Simulation summary

We ran DFT (PBEsol) on ordered Cd0.375Hg0.125Zn0.5S [R3m, No. 160] and found that its mean atomic volume is 22.0 Å³ per atom. When PbSnBa2O6 [C2/m, No. 12] (-2% uniaxial strain parallel to [100]) is calculated with MACE-MPA-0 (machine-learned potential), the mean atomic volume is 15.4 Å³ per atom. We ran DFT (r2SCAN) on BaTa2O6 [C2/m] and found that its mean atomic volume is 15.7 Å³ per atom. When TiNbWIr [F-43m] is calculated with DFT (r2SCAN), the mean atomic volume is 15.8 Å³ per atom. When ordered In0.25Ga0.5Al0.25Sb [Fmm2, No. 42] is calculated with DFT-LDA, the mean atomic volume is 29.1 Å³ per atom. We ran SevenNet-l3i5+D3(BJ) (machine-learned potential) on ordered CdSe0.4S0.2Te0.4 [Imm2, No. 44] and found that its mean atomic volume is 30.1 Å³ per atom. We ran hybrid DFT (HSE06) on YLaInSn [F-43m] and found that its mean atomic volume is 28.8 Å³ per atom. We ran DFT (r2SCAN) on MgScCa [P4/nmm, No. 129] and found that its mean atomic volume is 29.4 Å³ per atom. When Pb3CdSSeTe2 [Cm, No. 8] is calculated with vdW-DF2, the mean atomic volume is 35.7 Å³ per atom. When PuNp3Na3S8 [R-3m, No. 166] is calculated with DFT (r2SCAN), the mean atomic volume is 25.3 Å³ per atom. We ran r2SCAN+rVV10 on SrInSnBi [Pmmm] and found that its mean atomic volume is 29.3 Å³ per atom. We ran r2SCAN+rVV10 on tetrachloromethane phase III and found that its mean atomic volume is 24.0 Å³ per atom. When Zn3Se2S [Cc, No. 9] is calculated with DFT (r2SCAN), the mean atomic volume is 21.6 Å³ per atom. We ran DFT (r2SCAN) on ordered HgS0.75Se0.25 [I4/mmm, No. 139] and found that its mean atomic volume is 21.7 Å³ per atom. When TaTiNiO6 [P42nm, No. 102] is calculated with r2SCAN+U, the mean atomic volume is 10.6 Å³ per atom. When nitrogen oxide trifluoride [R3m, No. 160] is calculated with r2SCAN+rVV10, the mean atomic volume is 13.8 Å³ per atom.